Ba<sub>8</sub>ZnGa<sub>2</sub> [C2/m] by DFT-r2SCAN => net magnetic moment 0.94 μB/formula unit
Ca<sub>4</sub>CoO<sub>5</sub> [R-3m] by r²SCAN+U+rVV10 => net magnetic moment 0.00 μB/formula unit
VPt<sub>2</sub>Zn [I4/mmm] by DFT-r2SCAN => net magnetic moment 0.00 μB/formula unit
C14 TiCr<sub>2</sub> by rVV10 => net magnetic moment 0.00 μB/formula unit
Cu<sub>2</sub>GeSiO<sub>6</sub> [Pmmn] by r²SCAN+U => net magnetic moment 0.00 μB/formula unit
NaMgPt [F-43m] by DFT-r2SCAN => net magnetic moment 0.00 μB/formula unit
RuTeSe [P213] by HSEsol => net magnetic moment 0.00 μB/formula unit
NiPtF6 [R-3] by r²SCAN+rVV10 => net magnetic moment 2.0 μB/formula unit
Hg<sub>6</sub>O<sub>3</sub>Br [P-1] by r²SCAN+D4 => net magnetic moment 0.00 μB/formula unit
YTOS [I4/mmm] by DFT-HSE06 => net magnetic moment 0.00 μB/formula unit
CaAc2Te3 [Immm] by r²SCAN+rVV10 => net magnetic moment 0.00 μB/formula unit
HfAuZn [P6<sub>3</sub>/mmc] by DFT-r2SCAN => net magnetic moment 0.00 μB/formula unit
BaYNiO<sub>4</sub> [P2<sub>1</sub>/c] by r²SCAN+U (remark: the magnetic order is undecided) => net magnetic moment 1.00 μB/formula unit
dolomite-type SrSn(BO<sub>3</sub>)<sub>2</sub> by DFT-r2SCAN => net magnetic moment 0.00 μB/formula unit
Ra<sub>3</sub>Ba<sub>3</sub>Sb<sub>2</sub>N<sub>2</sub> [P-6m2] by r²SCAN+rVV10 => net magnetic moment 0.00 μB/formula unit
MnSb<sub>2</sub>Se<sub>5</sub> [P1] by r²SCAN+rVV10 (remark: the magnetic order is undecided) => net magnetic moment 3.00 μB/formula unit
TbMgZn [P-62m] by DFT-PBE (remark: 4f moments left out) => net magnetic moment 0.00 μB/formula unit
zirconium tritelluride [P2<sub>1</sub>/m] by r²SCAN+rVV10 => net magnetic moment 0.00 μB/formula unit
W2ReCN2 [P4/mmm] by DFT-r2SCAN => net magnetic moment 0.00 μB/formula unit
BaRhBiO<sub>6</sub> [P312] by DFT-PBEsol (remark: another spin order may be lower) => net magnetic moment 2.00 μB/formula unit
WIrCo<sub>2</sub> [Cmcm] by DFT-r2SCAN (remark: other calculations of this phase find no net moment) => net magnetic moment 1.50 μB/formula unit
CdGdPtGe<sub>2</sub> [F222] by DFT-HSE06 (remark: another spin order may be lower) => net magnetic moment 7.11 μB/formula unit
Fe<sub>3</sub>InCd<sub>2</sub> [P4/mmm] by TASK (remark: another spin order may be lower) => net magnetic moment 8.67 μB/formula unit
CoRh2F12 [R-3] by r²SCAN+U+rVV10 (remark: the magnetic order is undecided) => net magnetic moment 0.00 μB/formula unit
Cs<sub>2</sub>MgU<sub>2</sub>Te<sub>6</sub> [C2/m] by r²SCAN+rVV10 => net magnetic moment 4.00 μB/formula unit
γ′-trinickel aluminide by DFT-HSE06 => net magnetic moment 1.20 μB/formula unit
Hf<sub>8</sub>FeCoZn<sub>2</sub> [I4/mmm] by mBEEF (remark: another spin order may be lower) => net magnetic moment 1.60 μB/formula unit
Mn<sub>2</sub>PtIn<sub>3</sub> [P4/mmm] by DFT (LDA) (remark: another spin order may be lower) => net magnetic moment 6.22 μB/formula unit
Ba<sub>3</sub>Rh<sub>2</sub>CrO<sub>9</sub> [P6<sub>3</sub>/mmc] by PBE+U => net magnetic moment 0.00 μB/formula unit
manganese monosulfide [Cmc2<sub>1</sub>] by PBEsol+SOC => net magnetic moment 0.00 μB/formula unit
BaIrIn<sub>2</sub>Pb<sub>2</sub> [Pmma] by DFT-r2SCAN => net magnetic moment 0.00 μB/formula unit
Y<sub>5</sub>Sn<sub>4</sub> [Pnma] by DFT-r2SCAN => net magnetic moment 0.00 μB/formula unit